r2SCAN meta-GGA gives the (10-11) surface of GeP3 (R-3m) (ending in GeP over 2 P) a work function Φ of 4.65 eV.
B3LYP+SOC gives C2Br3N (P21/c) (at 1.5 GPa) a calculated band gap of 4.26 eV.
r2SCAN+rVV10 gives Sr2RhP (R3m) a Sr 4d partial density of states at the Fermi level per eV per Sr atom of 0.49, a Rh 4d partial density of states at the Fermi level per eV per Rh atom of 0.94 and a P 3p partial density of states at the Fermi level per eV per P atom of 0.69.
r2SCAN+U gives Sr2Fe(BO3)2 (C2/m) a Néel temperature of 7.3 K, a mean-field critical temperature of 24 K and a Weiss constant θ of -29 K.
r2SCAN meta-GGA predicts that MgPd2Au2 (C2/m) has a ρλ figure of merit along the worst transport axis of 17.2 ×10⁻¹⁶ Ω m².
r2SCAN+rVV10 gives HgIn2ZrBr6 (R3) an electron occupation of the 4p subshell per bromine atom of 5.3 and a mean energy of the filled bromine 4p states measured from the valence band edge of -2.62 eV.
DFT (PBEsol) predicts that PtN2 (Pa-3) has a V/N of 9.2 A^3/atom.
r2SCAN meta-GGA predicts that Rh4PdPt2 (R-3m) has a magnitude of the Pd spin magnetic moment with spin-orbit coupling of 0.25 μB and a net spin moment with SOC of 0.87 μB per formula unit.
sX-LDA predicts that Ba2SrCaS4 (P2/m) (+1.5% uniaxial strain along [100]) has a V/N of 27.9 A^3/atom.
r2SCAN meta-GGA gives chalcopyrite BeSiN2 (at 10 GPa) a lowest optical phonon frequency at Γ (imaginary shown as negative) of 459.3 cm-1, a lattice thermal conductivity (κ_xx + κ_yy + κ_zz)/3 at 300 K of 228.6 W/(m·K), a κ_L perpendicular to c at 300 K of 215.8 W/(m·K), a lattice thermal conductivity κ_L along c at 300 K of 254.1 W/(m·K) and a direction-averaged lattice contribution to the thermal conductivity at 300 K with every element isotopically pure of 241.2 W/(m·K).
r2SCAN meta-GGA predicts that Mg5Ga2As6 (Pbam) has a Ga 4s partial density of states at the Fermi level per eV per Ga atom of 0.008, a Ga 4p partial density of states at the Fermi level per eV per Ga atom of 0.001, an As 4s partial density of states at the Fermi level per eV per As atom of 0.001 and an As 4p partial density of states at the Fermi level per eV per As atom of 0.029.
DD-RSH-CAM predicts that N on Se's site in Cu2ZnSnSeS3 (P1) has a (-1/0) defect level above the top of the valence band of 1.12 eV and a (-1/0) defect level below the bottom of the conduction band of 0.43 eV.